First-principles data

Crystal & Space group & Case & Functional & Result \\
\hline
Ga3 Mg2 Pt4 & No. 64 & - & r²SCAN & interband ε$_2$ at 3 eV 10; interband ε$_2$ at 5 eV 5.9 \\
P63/mmc Zr2InN(0001) on P42/mnm TiO2(110) & - & - & r²SCAN+rVV10 & minimum distance across the interface d$_{min}$ 2.11 Å; interface dipole (ID) -0.472 eV \\
Ga6 Ru1 Sr2 & No. 164 & - & r²SCAN & enthalpy of formation -0.40 eV per atom \\
O4 S1 Sr1 & No. 181 & T/K = 600 & r²SCAN & median group velocity of heat-carrying phonons 2.6 km/s \\
Rh7 Zn1 & No. 225 & - & r²SCAN & interband ε$_2$ at 3 eV 13; interband ε$_2$ at 5 eV 4.8 \\
S4 Sb1 Sc5 & No. 71 & - & r²SCAN+rVV10 & enthalpy of formation -1.88 eV per atom \\
Ir1 Rh1 Sb2 Ti2 & No. 6 & - & r²SCAN & effective mass of electrons 0.72 mₑ \\
Ba1 Ge2 Ir1 & No. 63 & 193Ir Mössbauer spectrum & r²SCAN & Ir isomer shift δ (vs. Ir metal) 0.25 mm/s \\
Cu2 K1 S4 Ta1 & No. 40 & - & HSE06 & computed direct band gap 3.07 eV \\
Bi2 Ca2 O1 Sr2 & No. 139 & - & r²SCAN+rVV10 & constant-volume specific heat capacity at 298 K 0.241 J g⁻¹ K⁻¹ \\
BaLaIr4Ge4 & P4/mmm & - & r²SCAN & interband ε$_2$ at 3 eV 12; interband ε$_2$ at 5 eV 8.8 \\
rhombohedral aluminum fluoride (11-20)/cubic lutetium titanate (110) interface, lattice match 2 & - & - & r²SCAN+rVV10 & interfacial work of separation 1.62 J/m2; minimum distance across the interface d$_{min}$ 1.77 Å; interface dipole (ID) 3.83 eV \\